{"formula": "Mn₃Co₄Ge₆", "sg": "Cmm2, No. 35", "xc": "DFT-r2SCAN", "V/N [Å3/atom]": 13.3}
{"formula": "TlMn(CO₃)₂", "sg": "P1̄, No. 2", "xc": "r2SCAN+U", "V/N [Å3/atom]": 13.0}
{"formula": "NbSiC₂", "sg": "R3m, No. 160", "xc": "PET-OMAD-S (machine-learned potential)", "V/N [Å3/atom]": 12.2}
{"formula": "KUSiO₅", "sg": "C2/c, No. 15", "xc": "r2SCAN+U", "V/N [Å3/atom]": 15.1}
{"formula": "C₆H₁₆Al₂Cl₄N₂", "sg": "P1̄, No. 2", "case": "1.5 GPa", "xc": "rev-vdW-DF2", "V/N [Å3/atom]": 10.3}
{"formula": "PbLa2SnO6", "sg": "R3", "xc": "MACE-MPA-0+D3(BJ) (machine-learned potential)", "V/N [Å3/atom]": 16.3}
{"formula": "RbIF₆", "sg": "R3̄m, No. 166", "xc": "PET-MAD-S 1.6 (machine-learned potential)", "V/N [Å3/atom]": 18.4}
{"formula": "YScO₂Se", "sg": "P2₁/m, No. 11", "xc": "DFT-r2SCAN", "V/N [Å3/atom]": 17.2}
{"formula": "C5H3BrN2Se2", "sg": "P1", "case": "at 4 GPa", "xc": "r2SCAN+D3(BJ)", "V/N [Å3/atom]": 12.4}
{"formula": "PdPtCu₄", "sg": "F4̄3m, No. 216", "xc": "DFT-r2SCAN", "V/N [Å3/atom]": 12.6}
{"formula": "Rb₄U₃O₈(AsO₄)₂", "sg": "P2₁/m, No. 11", "xc": "DFT-r2SCAN", "V/N [Å3/atom]": 17.4}
{"formula": "NbVTi₄Si₂C₈", "sg": "Pm, No. 6", "xc": "DFT-HSE06", "V/N [Å3/atom]": 12.1}